Calculated properties

PBEsol+SOC predicts that AgHfMn [I4mm] (remark: another spin order may be lower) has a net magnetic moment per f.u. of 2.67 μ_B.
DFT-r2SCAN gives CrMn2O2P2Sr2 [I4/mmm] a magnetic moment per formula unit of 0.00 μB.
r2SCAN+rVV10 gives BaMg2N2 [I4/mmm] a total spin moment per formula unit of 0.00 μB.
DFT-r2SCAN gives SrNiRhSi2 [I-4m2] a total magnetic moment per formula unit of 0.00 μB.
DFT-r2SCAN predicts that Fe4LiP4Sr [P4/mmm] has a magnetic moment per formula unit of 0.00 μB.
DFT-HSE06 predicts that AgBa2O3 [Immm] has a net moment per formula unit of 0.00 μB.
DFT-HSE06 gives Ba4O9Ta2 [P63/m] a magnetic moment of 0.00 μB per formula unit.
DFT-HSE06 gives CrLiO4Tc [Cmc21] a total magnetic moment of 0.00 μB per formula unit.
r2SCAN+U predicts that KCr(C2O4)2·2H2O [C2/m] (remark: the magnetic order is undecided) has a total magnetic moment of 3.0 μB per formula unit.
DFT-r2SCAN gives NiMnN [P4/mmm] a total spin moment of 0.00 μB/formula unit.
DFT-HSE06 gives Co5CuNi2 [Cmmm] (remark: another spin order may be lower) a net magnetic moment of 10.81 μB/formula unit.
DFT (LDA) gives BaIr2P2 [I4/mmm] a net magnetic moment of 0.00 μB per formula unit.
DFT-PBE gives Sr2ZnSb2 [Ibam] a net magnetic moment of 0.00 μB per formula unit.
revPBE gives ZnFe2S4 [Fd-3m] (remark: another spin order may be lower) a net magnetic moment of 2.00 μB per formula unit.
r2SCAN+D4 predicts that ThPo2Te3 [Cmcm] has a total spin moment of 0.00 μB per formula unit.
DFT-r2SCAN gives O8S2TcTl [R-3] a net magnetic moment of 2.00 μB/formula unit.
DFT-r2SCAN predicts that CuIr [Pm-3m] (remark: doubtful; another spin order may be lower) has a total magnetic moment of 0.94 μB/formula unit.
DFT-r2SCAN predicts that Ba2MgO7Si2 [P-421m] has a total magnetic moment of 0.00 μB per formula unit.
DFT-HSE06 gives Rh6NiCu [C2/m] a net moment per formula unit of 2.42 μB.
DFT-r2SCAN predicts that O6Pa2Sn [C2/c] has a total spin moment per formula unit of 0.00 μB.
HSE03 predicts that VO2 [I4/m] (remark: other calculations of this phase find no net moment) has a total magnetic moment of 1.00 μB per formula unit.
HSE06+D3 predicts that F4IrO [C2/c] has a total magnetic moment of 0.00 μB/formula unit.
DFT-PBEsol gives FeNi3Pd3Pt [Pmm2] (remark: another spin order may be lower) a net moment of 6.44 μB/formula unit.
DFT-r2SCAN predicts that Mg6Sc5Ti7S24 [P-3m1] has a net moment per formula unit of 0.00 μB.